Computed values

r²SCAN gives SrGdPt2 (Pmmn) a unit cell volume (8 atoms) of 196.6 Å³.
PET-OMat-S (machine-learned potential) gives SnGeO4 (P-421m) a unit cell volume (12 atoms) of 133.9 Å³ and a volume per atom of 11.16 Å³.
PBE+U predicts that Gd2FeGa8 (P4/mmm) has a unit cell volume (Z = 1) of 204.9 Å³.
r²SCAN gives CsK3S2 (Ibam) a unit cell volume (24 atoms) of 881.0 Å³.
optB86b-vdW predicts that GeF4 (I-43m) has a unit cell volume of 162.4 Å³ and a number of atoms in the cell of 10.
HSE06 gives B7N4P3 (I-4m2) a unit cell volume (28 atoms) of 224.9 Å³.
r2SCAN+U+rVV10 gives MnAu2Cl8 (C2/c) a unit cell volume of 1114 Å³ and a number of formula units Z of 4.
r²SCAN predicts that CdGa2SnAs4 (I-4) has a unit cell volume of 405.8 Å³, a number of atoms in the cell of 16 and a volume per atom of 25.36 Å³.
PET-OMat-S (machine-learned potential) predicts that KCrP2S7 (C2) has a unit cell volume of 551.8 Å³ and a number of atoms in the cell of 22.
r²SCAN predicts that BeFeN2 (I-42d) has a unit cell volume (16 atoms) of 141.8 Å³.
PET-OMAD-S (machine-learned potential) predicts that Sc2Se3 (P21/m) has a unit cell volume of 236.8 Å³ and a number of atoms in the cell of 10.
PBE gives MoCrB2 (I41md) a unit cell volume (16 atoms) of 150.9 Å³.
PBEsol predicts that GeSi7 (R3m) has a unit cell volume (hexagonal axes) of 487.8 Å³ and a number of formula units Z of 3.
PBEsol predicts that PdIn2 (I4/mcm) has a unit cell volume (Z = 4) of 240.2 Å³ and a volume per atom of 20.02 Å³.
PET-OMAD-S+D3(BJ) (machine-learned potential) gives HgBr (I4/mmm) a unit cell volume of 220.1 Å³ and a number of atoms in the cell of 8.
HSE03 gives Ta2MoO6 (P-31m) a unit cell volume (Z = 1) of 106.4 Å³ and a volume per atom of 11.83 Å³.
HSE06 predicts that inverse Heusler Mn2FeAl (remark: doubtful) has a unit cell volume of 244.9 Å³ and a number of atoms in the cell of 16.
PBE predicts that α-Sn (Fd-3m) has a unit cell volume (8 atoms) of 292.2 Å³.
PBEsol gives La2ZrN3 (P-3m1) a unit cell volume (6 atoms) of 92.49 Å³ and a volume per atom of 15.41 Å³.
PBE+U gives AgMnF5 (Immm) a unit cell volume of 209.4 Å³ and a number of atoms in the cell of 14.
r2SCAN+rVV10 gives KRaTaS4 (P21/m) a unit cell volume (Z = 2) of 426.2 Å³.
PET-OMAD-S (machine-learned potential) predicts that CsCaBiBr6 (P-31m) has a unit cell volume (Z = 2) of 703.0 Å³.
TM predicts that VMn2Si (P4/mmm) has a unit cell volume (4 atoms) of 44.71 Å³.
SevenNet-l3i5 (machine-learned potential) predicts that Hf2Co3Al (P63/mmc) has a unit cell volume (12 atoms) of 170.5 Å³.